Simulation summary

compound  space group  theory  calculated absorption onset relative to the band gap [eV]  direct optical absorption onset E_onset at 10 μm⁻¹ [eV]  α_dir(589 nm) [per μm]  limiting efficiency of a 0.5-micrometre-thick solar cell based on the direct absorption spectrum [%]
monoclinic CuCrTiS4  No. 8  r2SCAN shifted to the HSE06 gap  0.01  1.06  33  18.7
orthorhombic MgP2  No. 33  r2SCAN shifted to the HSE06 gap  0.27  3.07  0.00  13.5
NaAg2Br3  I4/mmm  r2SCAN+rVV10 shifted to the HSE06 gap  1.66  4.31  0.00  0.0
trigonal CuCrS2 (copper chromium disulfide)  No. 156  r2SCAN shifted to the HSE06 gap  0.48  2.06  16  17.0
orthorhombic Ba2BiScS5  No. 36  r2SCAN+rVV10 shifted to the HSE06 gap  0.40  2.87  1.3  17.4
monoclinic Fe10O11F9  No. 6  r2SCAN+U shifted to the HSE06 gap  0.13  2.05  25  20.5
monoclinic NaVO2  No. 12  r2SCAN+U shifted to the HSE06 gap  0.56  3.03  0.00  3.2
trigonal LiTl3Cr2Cl9  No. 164  r2SCAN+U shifted to the HSE06 gap  0.02  0.72  1.7  16.2
monoclinic Cu3Mo2O10  No. 14  r2SCAN shifted to the HSE06 gap  0.44  1.44  17  19.5
orthorhombic Fr2FeSe2  No. 72  r2SCAN+rVV10 shifted to the HSE06 gap  0.27  2.63  0.00  9.5
tetragonal Cu2MgSiTe4  No. 121  r2SCAN+rVV10 shifted to the HSE06 gap  0.13  2.18  7.0  26.1
monoclinic Ba4BiAsBr2  No. 10  r2SCAN+rVV10 shifted to the HSE06 gap  0.14  2.03  11  29.3